DFT results

antifluorite Be2Si was studied in r2SCAN, where its total spin moment per formula unit equals 0.00 μB.
Co4Rh [I4/m, tetragonal] was studied in r2SCAN, where its total spin moment per formula unit equals 8.59 μB.
Within r2SCAN+rVV10, Ti3WO8 [C2/m, monoclinic] is found to have a total spin moment per formula unit of 0.00 μB.
Within r2SCAN+U, Li8CoO6 [P63cm] is found to have a total spin moment per formula unit of 5.00 μB.
Mg8Cd15Zn8PdO32 [C2/m, monoclinic] was studied in r2SCANh, where its total spin moment per formula unit equals 0.00 μB.
Within r2SCAN, Gd2Ru3Al [P63/mmc, hexagonal] is found to have a total spin moment per formula unit of 12.25 μB.
Rb2HgMnCl6 [Fm-3m, cubic] was studied in r2SCAN+U, where its total spin moment per formula unit equals 0.00 μB.
MnGeO3 (manganese metagermanate) [Pmma, orthorhombic] was studied in rVV10 (remark: not the ground state), where its total spin moment per formula unit equals 4.70 μB.
NaFe5O8 [R-3m, rhombohedral] was studied in r2SCAN, where its total spin moment per formula unit equals 5.00 μB.
InSi2SCl [P3m1, trigonal] was studied in vdW-DF3-opt2, where its total spin moment per formula unit equals 0.00 μB.
Within r2SCAN+rVV10, SnTaO2F3 [P-1, triclinic] is found to have a total spin moment per formula unit of 0.00 μB.
Within LDA, Co2NiPtAl4 [Pmm2, orthorhombic] is found to have a total spin moment per formula unit of 0.30 μB.
Y2Fe5Ni5 [Amm2, orthorhombic] was studied in PBE (remark: another spin order may be lower), where its total spin moment per formula unit equals 13.53 μB.
Within r2SCAN, Tl2CuIn3Se6 [R3m, rhombohedral] is found to have a total spin moment per formula unit of 0.00 μB.
HfRhBi [F-43m, cubic] was studied in r2SCAN+D4, where its total spin moment per formula unit equals 0.00 μB.
Within optB88-vdW, Co3Pt4Cu [P4/mmm] is found to have a total spin moment per formula unit of 6.85 μB.